tetragonal Co5Zn2AlB2 (P4/mbm)
functional: DFT (r2SCAN)
colour CIELAB (L*): 76
colour CIELAB (a*): 1
colour CIELAB (b*): 9
colour CIELAB (C*): 9

InNb4S8 (F-43m)
functional: DFT (r2SCAN)
colour CIELAB (L*): 65
colour CIELAB (a*): 1
colour CIELAB (b*): -1
colour CIELAB (C*): 1